First-principles data

bcc Na by r2SCAN+rVV10 -> longitudinal elastic wave velocity 3.40 km s⁻¹, shear-wave speed 1.70 km s⁻¹, Debye temperature 158 K; vs observed: longitudinal speed of sound = 3310 m/s, or 3.31 km/s (293 K), transverse speed of sound = 1.7 km/s (293 K), Debye temperature = 160 K (average value)
MgInAlTe₄ (I-4, #82), In(Mg) center by DD-RSH-CAM -> (+/0) level relative to the valence band maximum 2.07 eV, (+/0) level's depth below the conduction band minimum 0.44 eV, (0/-) level relative to the valence band maximum 2.08 eV, (0/-) level's depth below the conduction band minimum 0.43 eV
beta-BBO (BaB₂O₄) by r2SCAN -> vib. free energy (50 K) 104 meV/atom, vib. free energy (100 K) 102 meV/atom, vib. free energy (200 K) 91 meV/atom, vib. free energy (298 K) 75 meV/atom, vib. free energy (600 K) -5 meV/atom, vib. free energy (1000 K) -160 meV/atom
PbYCuS₃ (Pnma, #62) by r2SCAN -> mean on-site interatomic force constant (IFC) for Pb 37 N/m, mean on-site interatomic force constant (IFC) for Y 129 N/m, mean on-site interatomic force constant (IFC) for Cu 62 N/m, mean on-site interatomic force constant (IFC) for S 99 N/m